First-principles data

| Crystal | Space group | Functional | Result |
|---|---|---|---|
| Bi2AgNi | P-3m1 | r2SCAN | shear elastic modulus 27.1 GPa; Young's modulus E 72.7 GPa; Poisson ratio 0.34; theoretical density 10.8 g/cm3; bulk modulus (K) 75.9 GPa; elastic anisotropy index Aᵁ 0.66 |
| CuGdO2 | I41/amd | r2SCAN | shear elastic modulus 48 GPa; Young's modulus E 125 GPa |
| RhCaSiN | P4/nmm | r2SCAN | shear elastic modulus 62.5 GPa; Young's modulus E 161 GPa; Poisson ratio 0.29; theoretical density 4.92 g/cm3; bulk modulus (K) 127 GPa; elastic anisotropy index Aᵁ 0.54 |
| Be2PoTe | P-4m2 | r2SCAN+rVV10 | shear elastic modulus 39 GPa; Young's modulus E 95 GPa |
| MnPd6Pt | Fm-3m | r2SCAN | shear elastic modulus 64.8 GPa; Young's modulus E 174 GPa; Poisson ratio 0.34; theoretical density 12.3 g/cm3; bulk modulus (K) 187 GPa; elastic anisotropy index Aᵁ 0.79 |
| Ni3CoMgCa | R3m | PBEsol | shear elastic modulus 56 GPa; Young's modulus E 145 GPa |
| Pt3CoY4 | Pmm2 | r2SCAN | shear elastic modulus 27.6 GPa; Young's modulus E 75.5 GPa; Poisson ratio 0.37; theoretical density 9.40 g/cm3; bulk modulus (K) 92.9 GPa; elastic anisotropy index Aᵁ 0.85 |
| SrAu10Al2 | Fmmm | r2SCAN | shear elastic modulus 21.4 GPa; Young's modulus E 59.9 GPa; Poisson ratio 0.40; theoretical density 14.2 g/cm3; bulk modulus (K) 101 GPa; elastic anisotropy index Aᵁ 3.7 |
| perovskite FeNaF3 | - | r2SCAN+U | shear elastic modulus 25.2 GPa; Young's modulus E 67.6 GPa; Poisson ratio 0.34; theoretical density 3.72 g/cm3; bulk modulus (K) 70.1 GPa; elastic anisotropy index Aᵁ 0.45 |
| SnHfTe4 | Cmc21 | r2SCAN+rVV10 | shear elastic modulus 17.5 GPa; Young's modulus E 42.9 GPa; Poisson ratio 0.23; theoretical density 7.05 g/cm3; bulk modulus (K) 23.4 GPa; elastic anisotropy index Aᵁ 0.98 |
| Ni5Hf | F-43m | r2SCAN+rVV10 | shear elastic modulus 104 GPa; Young's modulus E 269 GPa |
| AlZnNi2 | Fm-3m | r2SCAN | shear elastic modulus 52 GPa; Young's modulus E 141 GPa |